tetragonal neodymium oxide chloride (NdOCl) (space group P4/nmm, #129), calculated at 600 K by r²SCAN => lattice thermal conductivity 2.9 W/(m K), isotopically pure lattice thermal conductivity 2.9 W/(m K), lattice thermal conductivity in 100 nm grains 2.5 W/(m K), lattice thermal diffusivity 1.3 mm²/s, isochoric heat capacity 2.15 MJ/(m³ K), heat capacity weighted anharmonic linewidth percent of frequency 4.7
hexagonal NiSi₃Zr₂ (space group P6₃/mmc, #194) by revTPSS => density of states within about 0.4 eV of the Fermi level 0.412 states/eV per atom
YRuSi (space group Pnma) by r²SCAN => elastic constant (C11) 234 GPa, elastic constant (C12) 94.3 GPa, elastic constant (C13) 89.9 GPa, elastic constant (C22) 206 GPa, elastic constant (C23) 134 GPa, elastic constant (C33) 174 GPa
LiZn (100) [Fd3̄m]/V₃S (110) [I4̄2m] interface by r2SCAN+rVV10 => work of separation 1.94 J/m², shortest distance across 2.38 Å, contact potential -0.23 eV